Simulation summary

r²SCAN+rVV10 gives orthorhombic perovskite potassium niobium oxide a conventional cell volume of 128.7 Å³, a number of formula units Z of 2 and a volume per atom of 12.87 Å³.